Computed values

* alpha-quartz GeO2 (P3221): r2SCAN+rVV10 cell volume 118.6 Å³, number of atoms in the cell 9, volume per atom 13.18 Å³
* rock-salt neptunium mononitride: DFT-r2SCAN (remark: doubtful) cell volume 122.4 Å³, number of atoms in the cell 8
* orthorhombic TaPd₃Si₅ (Imm2): DFT-PBEsol cell volume (Z = 2) 294.3 Å³, volume per atom 16.35 Å³
* monoclinic vanadium(III) borate (C2/m): DFT-PBE cell volume (Z = 4) 160.2 Å³, volume per atom 8.010 Å³
* tetragonal Hf₂TaCN₂ (I4/mmm): PET-OMAD-S (machine-learned potential) cell volume (12 atoms) 135.3 Å³, volume per atom 11.27 Å³
* iridium: r2SCAN+rVV10 cell volume 56.90 Å³, number of atoms in the cell 4, volume per atom 14.23 Å³
* trigonal In₂AlN₂Sb (P3m1): revPBE+D3(BJ) cell volume 105.7 Å³, number of atoms in the cell 6, volume per atom 17.62 Å³
* orthorhombic Sc₃Mn₂IrGe₃ (Amm2): DFT-r2SCAN cell volume 306.4 Å³, number of formula units Z 2
* tetragonal Fe₂Ni₃Ag (P4/mmm): MS1 cell volume 71.80 Å³, number of formula units Z 1
* tetragonal GeSb₂Se₄ (I4̄m2): vdW-DF-C09 cell volume (14 atoms) 369.2 Å³, volume per atom 26.37 Å³
* fluorite-type PtSn₂: optB86b-vdW cell volume 275.7 Å³, number of formula units Z 4
* monoclinic Ta₂TiC₃ (C2/m): PET-OMat-S (machine-learned potential) cell volume 262.2 Å³, number of formula units Z 4
* KNaCeSe3 (P21/m): r2SCAN+rVV10 cell volume (Z = 2) 340.4 Å³
* hexagonal WRe₂Os₂C₂ (P6₃/mmc): DFT-r2SCAN cell volume 167.3 Å³, number of atoms in the cell 14, volume per atom 11.95 Å³
* tetragonal magnesium dicarbide (I4/mmm): DFT-r2SCAN cell volume 72.89 Å³, number of formula units Z 2
* orthorhombic strontium hafnium oxide (Ima2): DFT (LDA) cell volume 287.6 Å³, number of atoms in the cell 20, volume per atom 14.38 Å³
* trigonal CuZnS₂ (P3m1): DFT-PBEsol cell volume (4 atoms) 72.16 Å³
* orthorhombic NbPt₂ (Immm): SCAN cell volume 93.21 Å³, number of formula units Z 2, volume per atom 15.53 Å³
* GeP (C2/m): rVV10 cell volume (8 atoms) 181.1 Å³, volume per atom 22.64 Å³
* trigonal ordered Ta₀.₅Nb₁.₅CN (P3m1): r2SCAN+SOC cell volume 89.36 Å³, number of atoms in the cell 8, volume per atom 11.17 Å³
* orthorhombic Ru₅CuGa₆ (Immm): DFT-r2SCAN cell volume 322.3 Å³, number of formula units Z 2
* TaMo4 (I4/mmm): DFT-r2SCAN cell volume (10 atoms) 160.6 Å³
* cubic Mg₄SiGeO₈ (F4̄3m): DFT-r2SCAN cell volume 542.8 Å³, number of formula units Z 4
* triclinic C₉H₁₄F₆N₃P (P1̄): r2SCAN+rVV10 cell volume 590.7 Å³, number of atoms in the cell 66